Simulation summary

Rb2Fe2O(AsO4)2 [Pnma] was studied in r2SCAN+U, where its mean Bader charge (Rb) equals 0.89 e, its mean Bader charge (Fe) equals 1.97 e, its mean Bader charge (As) equals 2.80 e and its mean Bader charge (O) equals -1.26 e.

CdSc2Si2 [P4/mbm] was studied in PBEsol (remark: without LO-TO splitting), where its highest zone-center phonon equals 451 cm⁻¹.

Within r2SCAN, Ga6Sm [P4/nbm] is found to have a width of hyperbolic range of 0.00 eV and a mean interband ε2 from 800 to 2500 nm of 39.

Within LDA, ordered Si0.4Ge0.6 [R-3m] is found to have a formation energy of 0.0 eV per atom.